When cubic CdSe (space group F-43m) is calculated with OFR2, the shear modulus of a randomly oriented polycrystal is 14.6 GPa, the polycrystalline elastic modulus E is 40.2 GPa, the polycrystalline Poisson's ratio ν is 0.373, the C11 is 63.5 GPa, the C12 is 47.1 GPa and the C13 is 47.1 GPa. Experiment gives CdSe (F-43m) a Young's modulus of 53 GPa (film, on GaSb (211)B substrate, nanoindentation). Experiment gives CdSe (P63mc) a shear modulus of 15.3 GPa and a Poisson's ratio of 0.37.

We ran HSE06 on BaAuSi3 (space group I4mm) and found that its atomic volume is 20.4 Å³/atom.

We ran r2SCAN on AuRhS2 (space group R-3m) and found that its ratio of bulk modulus to shear modulus is 3.17, its compressional wave velocity is 4.55 km/s, its shear wave velocity is 2.14 km/s, its mean sound speed is 2.41 km/s, its Debye temperature is 269 K and its minimum lattice thermal conductivity is 0.69 W m-1 K-1.

We ran r²SCAN+SOC on free holes in Ag2CdSiO4 (space group I-4) (remark: The undoped crystal's own electrons and holes change the coefficient by 10 μV/K or more up to 10¹⁸ per cm³ at 300 K, up to 10¹⁹ at 600 K and up to 10²⁰ at 900 K, and the second set's often at heavier doping and lower temperature too. Those values, of which some even have their sign reversed, hang on the gap, and on giving electrons and holes the same relaxation time. r2SCAN usually makes a gap too narrow. HSE06 gives these bands a gap of 1.24 eV) and found that its maximum PF/τ at 300 K is 5.0 ×10¹⁰ W/(m K² s), its maximum PF/τ at 600 K is 12 ×10¹⁰ W/(m K² s) and its maximum PF/τ at 900 K is 17 ×10¹⁰ W/(m K² s).

We ran r2SCAN on CaMg4Si2 (space group P4_2/mnm) and found that its interband ε_2 at 3 eV is 17 and its interband ε_2 at 5 eV is 4.7.

We ran HSE06 on Tl2AgVCl6 (space group C2/m) and found that its calculated E_gap is 2.62 eV.

We ran BSE on r²SCAN on SiSF8 (space group R3m) and found that its linear dichroism in S K-edge XAS is 2.10 Mb and its E_CBM − E_peak for the first S K-edge XANES peak (BSE) is 7.9 eV.

When Li5TcN4 (space group Pmmn) is calculated with r2SCAN, the n(Tc 4d) per atom summed over filled states is 4.6, the Tc 4d-band center vs. VBM (occupied states) is -4.04 eV, the n(N 2p) per atom summed over filled states is 4.3 and the N 2p-band center vs. VBM (occupied states) is -1.82 eV.